Calculated properties

r²SCAN run on SrAu3Zn [No. 107] finished: colour CIELAB (L*) = 86, colour CIELAB (a*) = -3, colour CIELAB (b*) = 4, colour CIELAB (C*) = 5
r²SCAN run on ScZn5 [C2/m] finished: colour CIELAB (L*) = 79, colour CIELAB (a*) = 2, colour CIELAB (b*) = 1, colour CIELAB (C*) = 2
r²SCAN run on Pd2TaIn [No. 123] finished: colour CIELAB (L*) = 75, colour CIELAB (a*) = 2, colour CIELAB (b*) = 6, colour CIELAB (C*) = 7
r²SCAN run on SrRh6Sb3As [P-6m2] finished: colour CIELAB (L*) = 77, colour CIELAB (a*) = -3, colour CIELAB (b*) = 3, colour CIELAB (C*) = 4
r²SCAN run on PuSi (plutonium monosilicide) [No. 62] finished: colour CIELAB (L*) = 71, colour CIELAB (a*) = 1, colour CIELAB (b*) = -2, colour CIELAB (C*) = 2
r²SCAN run on SrY2Al9 [R-3m] finished: colour CIELAB (L*) = 84, colour CIELAB (a*) = 3, colour CIELAB (b*) = 1, colour CIELAB (C*) = 3
r2SCAN+U run on Sr2CoScO6 [No. 12] finished: colour CIELAB (L*) = 57, colour CIELAB (a*) = -3, colour CIELAB (b*) = 11, colour CIELAB (C*) = 11
r²SCAN run on Zr3Rh2AuZn3 [P-62m] finished: colour CIELAB (L*) = 80, colour CIELAB (a*) = -4, colour CIELAB (b*) = 3, colour CIELAB (C*) = 5